DFT results

compound	symmetry	system	functional	result
Ru2Bi4O11	P-1	(010) surface plane, terminated by BiO over O and Bi	r²SCAN	outer atoms move out from slab middle (O) -0.03 Å; outer atoms move out from slab middle (Bi) -0.19 Å
Tutton salt Rb2Ni(SeO4)2·6H2O	-	(10-2) surface plane, terminated by half a plane of H over half a plane of H and H	r²SCAN+U	outer atoms move out from slab middle (H) -0.98 Å
HfZrCuSi4	Cmcm	(001) surface, ending in HfZrCuSi4 over HfZrCuSi4	r²SCAN	outer atoms move out from slab middle (Hf) -0.09 Å; outer atoms move out from slab middle (Zr) -0.09 Å; outer atoms move out from slab middle (Cu) -0.04 Å
BeB2C2	Pmmn	(010) surface plane, terminated by Be over B4C4	r²SCAN	outer atoms move out from slab middle (Be) -0.25 Å